DFT results

Crystal; Symmetry; Theory; Longitudinal speed of sound [km/s]; Transverse speed of sound [km/s]; Debye temperature [K]; experimental value
spinel Cr2CdSe4; Fd-3m; PBE+U; 4.15; 2.11; 245; Debye temperature 360 K (spinel, 90 K)